Formula & Space group & Method & Band gap of the r2SCAN starting point for G0W0 [eV] \\
\hline
VAl₂Cd₄Li₅S₁₂ & C2 & derived from DFT (r²SCAN) & 1.05 \\